Simulation summary

## LuHfRh2 in Fm-3m, no. 225
PBE results
magnetic moment per atom: 0.00 μB/atom

## LiBeSi in P4/nmm, no. 129
r2SCAN results
magnetic moment per atom: 0.00 μB/atom

## Pd2Ag5Cd in I4/mmm, no. 139
PBE results
magnetic moment per atom: 0.00 μB/atom

## Sr2HgNi2O5 in P-3m1
r²SCAN+U results
magnetic moment per atom: 0.00 μB/atom

## indium(I) iodide in P6_3/mmc, no. 194
HSE06+D3 results
magnetic moment per atom: 0.00 μB/atom

## Tl2HgSe2 in C2/m, no. 12
r²SCAN+rVV10 results
magnetic moment per atom: 0.00 μB/atom

## rock-salt europium monoxide
r²SCAN+rVV10 results
magnetic moment per atom: 3.48 μB/atom
experimental value: saturation moment per atom = 3.4 μB (rock-salt)

## boron trioxide in I-42d, no. 122
PBE results
magnetic moment per atom: 0.00 μB/atom

## FeNiB2 in Pmc21, (010) surface, 3.9 Å film
PBEsol results
magnetic moment per atom: 0.49 μB/atom